At the r²SCAN with HSE06 band edges level, the point defect Eu_Ag in α-AgS2Sb in C2/c (atomic position 4e: 0, 0.49, 0.25) (remark: further charges may be stable) shows a number of unpaired electrons per defect of charge +1 of 7 and a number of unpaired electrons per defect of charge 0 of 8.

According to r²SCAN with HSE06 band edges, the point defect Mg_Cu in 2H delafossite AlCuO2 has a number of unpaired electrons per defect of charge +1 of 0.00, a number of unpaired electrons per defect of charge 0 of 1 and a number of unpaired electrons per defect of charge -1 of 0.00.

According to r²SCAN with HSE06 band edges, interstitial C in Dy2O3 in Ia-3 has a number of unpaired electrons per defect of charge -2 of 0.00.

According to r²SCAN with HSE06 band edges, the point defect La_Ba in BaHfO9Si3 in P-6c2 has a number of unpaired electrons per defect of charge +1 of 0.00 and a number of unpaired electrons per defect of charge 0 of 1.

According to r²SCAN+rVV10 with HSE06 band edges, the point defect Vac_H in C6H4CsNO3 in P21/c (atomic position 4e: 0.43, 0.12, 0.7) has a number of unpaired electrons per defect of charge +1 of 0.00, a number of unpaired electrons per defect of charge 0 of 1 and a number of unpaired electrons per defect of charge -1 of 0.00.

At the r²SCAN with HSE06 band edges level, In on Ge's site in In2GeS4 in Pnma shows a number of unpaired electrons per defect of charge +1 of 0.00, a number of unpaired electrons per defect of charge 0 of 1 and a number of unpaired electrons per defect of charge -1 of 0.00.

At the r²SCAN with HSE06 band edges level, the point defect Vac_O in MgNb2O6 in Pbcn (8d: 0.08, 0.12, 0.59) (remark: further charges may be stable) shows a number of unpaired electrons per defect of charge +2 of 0.00, a number of unpaired electrons per defect of charge +1 of 1 and a number of unpaired electrons per defect of charge 0 of 2.

According to r²SCAN with HSE06 band edges, Sb on Ge's site in Dy3CuGeSe7 in P63 has a number of unpaired electrons per defect of charge +1 of 0.00, a number of unpaired electrons per defect of charge 0 of 1 and a number of unpaired electrons per defect of charge -1 of 0.00.

According to r²SCAN with HSE06 band edges, the point defect O_i in β-Cs2O4S has a number of unpaired electrons per defect of charge +1 of 1, a number of unpaired electrons per defect of charge 0 of 0.00, a number of unpaired electrons per defect of charge -1 of 1 and a number of unpaired electrons per defect of charge -2 of 0.00.

According to r²SCAN with HSE06 band edges, Ga vacancy in GaAlN2 in P3m1 has a number of unpaired electrons per defect of charge +3 of 0.00, a number of unpaired electrons per defect of charge +1 of 0.00, a number of unpaired electrons per defect of charge 0 of 3, a number of unpaired electrons per defect of charge -1 of 2, a number of unpaired electrons per defect of charge -2 of 1 and a number of unpaired electrons per defect of charge -3 of 0.00.

At the r²SCAN+rVV10 with HSE06 band edges level, the point defect Mg_i in ordered MgTe0.5Se0.5 in Cm (remark: further charges may be stable) shows a number of unpaired electrons per defect of charge +2 of 0.00 and a number of unpaired electrons per defect of charge +1 of 1.

According to r²SCAN with HSE06 band edges, the point defect Nb_Al in monoclinic AlNbO4 in C2/m (remark: further charges may be stable) has a number of unpaired electrons per defect of charge +2 of 0.00, a number of unpaired electrons per defect of charge +1 of 1 and a number of unpaired electrons per defect of charge -1 of 1.

At the r²SCAN with HSE06 band edges level, the point defect Vac_Zr in AuInZr in F-43m shows a number of unpaired electrons per defect of charge 0 of 2, a number of unpaired electrons per defect of charge -1 of 3, a number of unpaired electrons per defect of charge -2 of 2 and a number of unpaired electrons per defect of charge -3 of 1.

According to r²SCAN with HSE06 band edges, the point defect Vac_S in pyrite-type RuS2 in Pa-3 has a number of unpaired electrons per defect of charge +2 of 0.00, a number of unpaired electrons per defect of charge +1 of 1 and a number of unpaired electrons per defect of charge 0 of 0.00.

At the r²SCAN with HSE06 band edges level, the point defect Vac_Ti in O4SnTi in Cm (at (0, 0, 0), Wyckoff 2a) shows a number of unpaired electrons per defect of charge -4 of 0.00.

According to r²SCAN with HSE06 band edges, the point defect Nb_Hf in zircon-type HfO4Si has a number of unpaired electrons per defect of charge +1 of 0.00, a number of unpaired electrons per defect of charge 0 of 1 and a number of unpaired electrons per defect of charge -1 of 2.